DFT results

Au1 C2 Nb4 S1 (space group P-6m2) was studied in MACE-MPA-0 (machine-learned potential), where its lowest optical phonon at the zone centre (negative if imaginary) equals 58.96 cm⁻¹.
Within DFT (r2SCAN), Ir1 Ru1 Si2 Y1 (space group I-4m2) is found to have a field gradient Vzz (Si) of 1.17 ×10²¹ V/m² and a field gradient's asymmetry (Si) of 0.62.
Within hybrid DFT (HSE06), Au1 Cl1 F1 (space group P-1) is found to have a calculated least direct gap of 2.39 eV, a calculated band gap with spin-orbit coupling of 2.12 eV and a calculated least direct gap with spin-orbit coupling of 2.38 eV.
Within DFT (PBEsol), ordered MgTe0.5S0.25Se0.25 (space group Pmm2) (remark: doubtful) is found to have a hole mass (harmonic mean over directions) of 0.695 m_e.
Ge2 O6 Sn1 (space group P42/mnm) was studied in hybrid DFT (HSE06), where its calculated least direct gap equals 3.21 eV and its calculated band gap with spin-orbit coupling equals 3.22 eV.
Mn7 Pd9 (space group I4/mmm) was studied in DFT (r2SCAN), where its highest mode slope equals 2.9 cm-1/GPa, its highest mode Gruneisen parameter equals 1.85, its least Gruneisen parameter of modes from 50 cm-1 equals 1.3 and its bulk modulus equals 145 GPa.
A two-dimensional (2D) nanosheet of Cl2 Zn1 was studied in DFT (r2SCAN), where its lowest optical phonon at the zone centre (negative if imaginary) equals 116.7 cm⁻¹.
Within DFT (r2SCAN), NaTl3W2O8 (space group P-3m1) is found to have a mean electron effective mass of 0.73 m_e.
Within DFT (r2SCAN), Au5 Cs1 Ga9 (space group P63/mmc) is found to have a calculated band gap with spin-orbit coupling of 0.00 eV.
ZnMnP2O7 (space group P-1) was studied in r2SCAN+U shifted to the HSE06 gap, where its refractive index at long wavelengths equals 1.70, its electronic permittivity equals 2.89, its refractive index at 589 nm equals 1.71, its birefringence at long wavelengths equals 0.025, its birefringence at 589 nm equals 0.025 and its Abbe number equals 70.
Within DFT (r2SCAN), Pd5Zn6 (space group Immm) is found to have an electrons per atom (filled shells, Pd 4d) of 9.6, a band centre from the Fermi level (filled shells, Pd 4d) of -3.40 eV, an electrons per atom (filled shells, Zn 3d) of 10 and a band centre from the Fermi level (filled shells, Zn 3d) of -7.46 eV.
The (100) surface of GeSiSe3 (space group C2/m) was studied in r2SCAN+D4, where its surface energy equals 0.24 J/m2.